Crystal	Symmetry	Theory	Remark	Result
orthorhombic Al6Fe6Tm	Immm	r²SCAN	4f moments left out; the magnetic order is undecided	magnetic moment 12.05 μB per formula unit
hexagonal AsTeCl	P63mc	r2SCAN+rVV10	-	net moment per formula unit 0.00 μB